Computed values

Q: What does HSE06 give for orthorhombic AgN₂Br (#38)?
A: The theoretical E_g is 3.31 eV.

Task: estimate the r2SCAN result for cubic gallium aluminum antimonide (Ga₇AlSb₈) (#216).
Answer: one-dimensional √⟨u²⟩ for Al at 0 K 5.4 pm, one-dimensional √⟨u²⟩ for Al at 300 K 10.3 pm, one-dimensional √⟨u²⟩ for Ga at 0 K 4.5 pm, one-dimensional √⟨u²⟩ for Ga at 300 K 10.4 pm, one-dimensional √⟨u²⟩ for Sb at 0 K 3.8 pm and one-dimensional √⟨u²⟩ for Sb at 300 K 9.6 pm

Q: What does HSE06 with spin–orbit coupling give for electrons in MgSeO4 (Cmcm)?
A: The 600 K Seebeck coefficient when doped to 1e+18 carriers per cubic centimeter is -496 uV/K, the 600 K Seebeck coefficient when doped to 1e+19 carriers per cubic centimeter is -300 uV/K and the 600 K Seebeck coefficient when doped to 1e+20 carriers per cubic centimeter is -126 uV/K.

Q: What does r2SCAN+rVV10 with HSE06 band edges give for N on S's site in HfS2 (R-3m) (site 6c at 0 0 0.21) (remark: further charges may be stable)?
A: The number of unpaired electrons per defect of charge 0 is 1 and the number of unpaired electrons per defect of charge -1 is 0.00.